| formula | symmetry | theory | remark | Pugh ratio (K/G) | v_l [km/s] | transverse elastic wave velocity v_t [km/s] | mean sound velocity v_m [km/s] | Debye characteristic temperature [K] | glass limit of κ_lat [W/(m K)] |
|---|---|---|---|---|---|---|---|---|---|
| FeGe2O4 | #74 | r²SCAN+U | - | 2.72 | 6.25 | 3.11 | 3.49 | 455 | 1.3 |
| Mg2Zn2Ga3 | C2/m | r2SCAN | metallic, and in good metals electrons carry most of the heat | 3.44 | 4.06 | 1.86 | 2.10 | 239 | 0.63 |